Crystal	Symmetry	Functional	Result
Na3HfV2S6	C2/m	r2SCAN	field gradient Vzz (Hf) 7.09 ×10²¹ V/m²; field gradient's asymmetry (Hf) 0.15; quadrupole coupling size (Hf) 577 MHz; highest NQR line (Hf) 123 MHz; field gradient Vzz (V) -4.68 ×10²¹ V/m²; field gradient's asymmetry (V) 0.55
orthorhombic NiCo2	Pnma, orthorhombic	r2SCAN	field gradient Vzz (Ni) -0.51 ×10²¹ V/m²; field gradient's asymmetry (Ni) 0.72; quadrupole coupling size (Ni) 2.00 MHz; highest NQR line (Ni) 1.08 MHz
BaGdAgTe2Se	Cmcm	r2SCAN+rVV10	field gradient Vzz (Se) 8.34 ×10²¹ V/m²; field gradient's asymmetry (Se) 0.96
orthorhombic AuCuYCa	Amm2, orthorhombic	r2SCAN	field gradient Vzz (Cu) -2.97 ×10²¹ V/m²; field gradient's asymmetry (Cu) 0.52; quadrupole coupling size (Cu) 15.8 MHz; highest NQR line (Cu) 8.24 MHz